When K2AgLaBr6 (potassium silver lanthanum bromide) (space group P21/c) is calculated with r²SCAN+rVV10, the calculated bandgap is 3.7 eV.
When PbSb2Te4 (space group R-3m) is calculated with r²SCAN+rVV10, the calculated bandgap is 0.5 eV.
We ran hybrid DFT (HSE06) on BaSrMgAs2 (barium strontium magnesium arsenide) (space group Cmc21) (at 1.5 GPa) and found that its calculated bandgap is 1.5 eV.
When NaBaBiZrO6 (space group F-43m) is calculated with DFT (r2SCAN), the calculated bandgap is 2.0 eV.
When Cu4Si (copper silicide) (space group I4/m) (+2.25% uniaxial strain along [001], other dimensions held) is calculated with WC, the calculated bandgap is 0.0 eV.
We ran hybrid DFT (HSE06) on RbScTeSe (space group P1) and found that its calculated bandgap is 1.9 eV.
When Fe2Ge3 (iron germanide) (space group R-3c) is calculated with DFT (r2SCAN), the calculated bandgap is 0.0 eV.
When Cs2AgRhH6 (cesium silver rhodium hydride) (space group P-3m1) is calculated with hybrid DFT (HSE06), the calculated bandgap is 3.7 eV.